Y4PtS2 [Cmcm, no. 63] was studied in r²SCAN (remark: metallic, and in good metals electrons carry most of the heat), where its K/μ equals 1.85, its v_l equals 4.81 km s⁻¹, its shear sound velocity equals 2.70 km s⁻¹, its Debye sound velocity v_D equals 3.00 km s⁻¹, its Θ_D equals 311 K and its lower limit of lattice thermal conductivity equals 0.69 W/m·K.
Within r²SCAN, La8Zn2Ge [C2/m, no. 12] (remark: metallic, and in good metals electrons carry most of the heat) is found to have a K/μ of 3.00, a v_l of 2.77 km s⁻¹, a shear sound velocity of 1.33 km s⁻¹, a Debye sound velocity v_D of 1.50 km s⁻¹, a Θ_D of 142 K and a lower limit of lattice thermal conductivity of 0.31 W/m·K.